orthorhombic SRO was studied in DFT (r2SCAN), where its energy of formation equals -2.05 eV/atom.